Fe₀.₇₃₃Ni₀.₂₆₇B (#63), random substitutional alloy by r2SCAN meta-GGA -> mean Fe–B NN distance 2.15 Å, mean Ni–B NN distance 2.15 Å
Sr₂V₀.₇₃₃Ir₀.₂₆₇O₄ (#139), random substitutional alloy by r²SCAN+U (remark: One of its two starts of the spins gave no result, and may have been far lower, so its energies are only upper limits) -> mean V–O NN distance 1.93 Å, mean Ir–O NN distance 2.01 Å
ZnSn₀.₅Ge₀.₅As₂ (#122), random substitutional alloy by r²SCAN+rVV10 -> mean Sn–As NN distance 2.60 Å, mean Ge–As NN distance 2.45 Å
Sn₀.₈₈₁S₀.₁₁₉O₂ (#136), random substitutional alloy by r2SCAN meta-GGA -> mean Sn–O NN distance 2.08 Å, mean S–O NN distance 2.08 Å
Gd0.125Bi0.875VO4 (I41/amd), random alloy by r2SCAN meta-GGA -> mean Gd–O NN distance 2.41 Å, mean Bi–O NN distance 2.45 Å
Lu₀.₇Sc₁.₃Si₂O₇ (#12), random substitutional alloy by r2SCAN meta-GGA -> mean Lu–O NN distance 2.22 Å, mean Sc–O NN distance 2.13 Å
Zr0.75Mg0.25 (P63/mmc), random alloy by r2SCAN meta-GGA -> average Zr–Zr nearest-neighbor distance 3.19 Å, mean Zr–Mg NN distance 3.21 Å, average Mg–Mg nearest-neighbor distance 3.14 Å
Ni0.5Cu0.5Nb2O6 (Pbcn), random alloy by r²SCAN+U -> mean Ni–O NN distance 2.07 Å, mean Cu–O NN distance 2.07 Å
Ti₅Se₂Te₂ (#87), random substitutional alloy by r2SCAN meta-GGA -> mean Ti–Se NN distance 2.67 Å, mean Ti–Te NN distance 2.82 Å
Lu₁.₅In₀.₅Si₂O₇ (#12), random substitutional alloy by r2SCAN meta-GGA -> mean Lu–O NN distance 2.22 Å, mean In–O NN distance 2.19 Å
TeO1.75S0.25 (P41212), random alloy by r2SCAN meta-GGA -> mean Te–O NN distance 2.01 Å, mean Te–S NN distance 2.49 Å
Sr₀.₇Ba₂.₃V₂O₈ (#166), random substitutional alloy by r2SCAN meta-GGA -> mean Sr–O NN distance 2.77 Å, mean Ba–O NN distance 2.84 Å